* orthorhombic Cs4Au2PBi (space group #38): TPSS unit-cell volume 649.3 Å³, number of atoms in the cell 16, volume per atom 40.58 Å³
* monoclinic NbWS3Se (space group #6): r2SCAN+D3(BJ) unit-cell volume (Z = 1) 115.5 Å³
* monoclinic Ga3Al2N4Sb (space group #8): GGA-PBEsol unit-cell volume (20 atoms) 265.2 Å³
* ZrTa7C4 (space group P3m1): MACE-MPA-0 (machine-learned potential) unit-cell volume 169.2 Å³, number of atoms in the cell 12
* orthorhombic ordered Sc0.4Al0.6N (space group #44): MACE-MPA-0 (machine-learned potential) unit-cell volume (20 atoms) 243.3 Å³
* In2PAs (space group P-4m2): PET-OMAD-S+D3(BJ) (machine-learned potential) unit-cell volume 104.0 Å³, number of atoms in the cell 4, volume per atom 25.99 Å³
* orthorhombic SnSi3O8 (space group #65): PBE+U unit-cell volume 218.6 Å³, number of formula units Z 2
* orthorhombic CaAuAgGe2 (space group #22): GGA-PBEsol unit-cell volume 397.9 Å³, number of formula units Z 4, volume per atom 19.90 Å³
* monoclinic zinc metasilicate (space group #12): rigid-ion Morse (force field) (remark: doubtful: it relaxed to a cell whose proportions differ from the given one's by over 8%) unit-cell volume (20 atoms) 215.7 Å³, volume per atom 10.79 Å³
* orthorhombic Sb2ZrO5 (space group #36): GGA-PBEsol unit-cell volume 461.3 Å³, number of atoms in the cell 32
* rhombohedral TaTiC2 (space group #166): PET-OMAD-S (machine-learned potential) unit-cell volume (hexagonal axes, Z = 3) 125.0 Å³
* trigonal In6PAs5 (space group #156): GGA-PBEsol unit-cell volume (Z = 1) 332.7 Å³
* Rb2SBr3I3 (space group R3m): GGA-PBEsol unit-cell volume (hexagonal axes) 932.0 Å³, number of formula units Z 3
* orthorhombic Zr3TiO8 (space group #21): PET-OMAD-S (machine-learned potential) unit-cell volume 322.5 Å³, number of formula units Z 2
* trigonal NaTlSrCl6 (space group #163): r2SCAN+rVV10 unit-cell volume (Z = 2) 503.1 Å³
* rhombohedral MgZn5Se6 (space group #146): MACE-MPA-0 (machine-learned potential) unit-cell volume (hexagonal axes) 876.3 Å³, number of formula units Z 3, volume per atom 24.34 Å³
* trigonal InGa12AlN14 (space group #143): r²SCAN unit-cell volume (Z = 1) 323.7 Å³
* orthorhombic Mo2Zn3B2 (space group #65): r2SCAN+rVV10 unit-cell volume 164.1 Å³, number of formula units Z 2, volume per atom 11.72 Å³
* monoclinic NpSe2S (space group #11): r2SCAN+rVV10 unit-cell volume (8 atoms) 204.6 Å³
* Zn2P2S6 (space group C2/m): rev-vdW-DF2 unit-cell volume (20 atoms) 397.6 Å³
* trigonal CsLiHgF6 (space group #162): GGA-PBEsol unit-cell volume (Z = 2) 334.6 Å³
* monoclinic SrSe3 (space group #7): MS-PBEl unit-cell volume 243.5 Å³, number of atoms in the cell 8
* tetragonal NaAg2BN2 (space group #139): PET-OMat-S (machine-learned potential) unit-cell volume 176.3 Å³, number of formula units Z 2
* monoclinic Rb3PmTb2Se6 (space group #12): r2SCAN+rVV10 unit-cell volume (24 atoms) 738.0 Å³
* tetragonal HfTaC2 (space group #129): MACE-MPA-0 (machine-learned potential) unit-cell volume (Z = 2) 94.19 Å³
* La2Pt2Bi (space group P4/mbm): r2SCAN+rVV10 unit-cell volume 251.0 Å³, number of formula units Z 2, volume per atom 25.10 Å³
* hexagonal lithium niobite (space group #194): r²SCAN unit-cell volume 76.16 Å³, number of atoms in the cell 8, volume per atom 9.520 Å³
* GaAl3N4 (space group Pm): DFT-LDA unit-cell volume 83.73 Å³, number of formula units Z 1, volume per atom 10.47 Å³
* rhombohedral Hf2RuAl3 (space group #166): DFT-LDA unit-cell volume (hexagonal axes) 289.1 Å³, number of atoms in the cell 18
* CoPt8 (space group I4/mmm): HSEsol unit-cell volume (Z = 2) 262.2 Å³, volume per atom 14.56 Å³
* CaIn (space group Pm-3m): HSE unit-cell volume (2 atoms) 57.45 Å³
* orthorhombic nickel monophosphide (space group #61): r²SCAN unit-cell volume 200.0 Å³, number of atoms in the cell 16, volume per atom 12.50 Å³